formula	symmetry	functional	result
Zn5In2S8	I-4m2	r²SCAN	unit-cell volume (30 atoms) 648.4 Å³; volume per atom 21.61 Å³
tetragonal ZrNbRe2	P4/mmm, tetragonal	PET-OMAD-S (machine-learned potential)	unit-cell volume 66.46 Å³; number of formula units Z 1
hexagonal CdAt2	P63mc, hexagonal	r2SCAN+rVV10	unit-cell volume (Z = 2) 233.2 Å³; volume per atom 38.86 Å³
cubic Ga4Sb3As	P-43m, cubic	GGA-PBEsol	unit-cell volume (8 atoms) 216.4 Å³
hexagonal tungsten silicide	-	LDA	unit-cell volume 117.8 Å³; number of atoms in the cell 9; volume per atom 13.08 Å³
tetragonal Ti4Rh5Ga	P4/mmm, tetragonal	r²SCAN	unit-cell volume 145.4 Å³; number of atoms in the cell 10
dolomite-type CaSn(BO3)2	-	GGA-PBE	unit-cell volume (hexagonal axes, 30 atoms) 342.0 Å³
trigonal In6P3As2Sb	P3m1, trigonal	GFN1-xTB (tight binding)	unit-cell volume (12 atoms) 338.0 Å³
hexagonal LuIr3Be2	P6/mmm, hexagonal	GGA-PBE	unit-cell volume 86.28 Å³; number of atoms in the cell 6
KLaTi2O6	P4/mmm	GGA-PBE	unit-cell volume 122.2 Å³; number of formula units Z 1
tetragonal YNiInSi2	I-4m2, tetragonal	mBEEF	unit-cell volume (Z = 2) 174.1 Å³; volume per atom 17.41 Å³
rhombohedral Y2ScGaN4	R-3m, rhombohedral	GGA-PBEsol	unit-cell volume (hexagonal axes) 294.1 Å³; number of formula units Z 3; volume per atom 12.26 Å³
tetragonal AlGaPN	I-4m2, tetragonal	r²SCAN	unit-cell volume 206.9 Å³; number of formula units Z 4
rhombohedral CuGeAsTe	R3m, rhombohedral	GGA-PBEsol	unit-cell volume (hexagonal axes) 290.4 Å³; number of formula units Z 3; volume per atom 24.20 Å³
tetragonal Sc2GeS	I-42d, tetragonal	BEEF-vdW	unit-cell volume (Z = 4) 435.3 Å³
CsBiN	C2/m	r²SCAN	unit-cell volume 454.9 Å³; number of formula units Z 4
BaPdO2	Cmcm	r²SCAN	unit-cell volume 277.6 Å³; number of atoms in the cell 16; volume per atom 17.35 Å³
orthorhombic Na5GdO4	Pmmn, orthorhombic	r²SCAN	unit-cell volume (Z = 2) 323.8 Å³
monoclinic SrY2Se4	P2/m, monoclinic	WC	unit-cell volume (7 atoms) 204.2 Å³
cubic SnSi7C8	F-43m, cubic	r²SCAN	unit-cell volume 703.2 Å³; number of atoms in the cell 64
tetragonal Cd2PtAg	P4/mmm, tetragonal	GGA-PBEsol	unit-cell volume (Z = 1) 69.35 Å³
hexagonal YPtAs	P63/mmc, hexagonal	r2SCANh	unit-cell volume (12 atoms) 240.5 Å³
wurtzite GaP	P63mc	GGA-PBE	unit-cell volume (Z = 2) 83.36 Å³
orthorhombic Zn3CdSe4	Amm2, orthorhombic	Stillinger-Weber (force field)	unit-cell volume (16 atoms) 422.2 Å³
orthorhombic Y2Co3	Cmce, orthorhombic	r²SCAN	unit-cell volume (20 atoms) 361.4 Å³; volume per atom 18.07 Å³
monoclinic BaCoF6	C2/m, monoclinic	r2SCAN+U	unit-cell volume 216.8 Å³; number of formula units Z 2
hexagonal Mn3FeO8	P63mc, hexagonal	r2SCAN+U	unit-cell volume (Z = 2) 247.0 Å³; volume per atom 10.29 Å³
rhombohedral Ti2CP2	R-3m, rhombohedral	r²SCAN	unit-cell volume (hexagonal axes, Z = 3) 205.2 Å³
monoclinic HfZrNiSi3	Pm, monoclinic	r²SCAN	unit-cell volume (6 atoms) 96.27 Å³
Y2C3N6	C2/m	WC	unit-cell volume (22 atoms) 275.5 Å³
tetragonal Ca2HfZrO6	P4/mmm, tetragonal	r²SCAN	unit-cell volume 137.5 Å³; number of formula units Z 1
orthorhombic CoPd2	Immm, orthorhombic	GGA-PBEsol	unit-cell volume 80.18 Å³; number of atoms in the cell 6